Computed values

monoclinic rubidium carbonate (P2_1/c) by r2SCAN+D3 => volume of the conventional unit cell 418.3 Å³, number of formula units Z 4, volume per atom 17.43 Å³
monoclinic NiFeSb6 (C2/m) by DFT (PBE) => cell volume V 766.7 Å³, number of atoms in the cell 32
orthorhombic Zn2Fe5B2 (Cmce) by r2SCAN meta-GGA => cell volume V 386.6 Å³, number of formula units Z 4
orthorhombic Al2CoPd6 (Fmmm) by DFT (PBEsol) (remark: not the ground state) => unit cell volume 499.0 Å³, number of formula units Z 4, volume per atom 13.86 Å³